DFT (r2SCAN) run on MgAg₈Sn₂ [C2/m] finished: shortest interatomic distance = 2.863 Å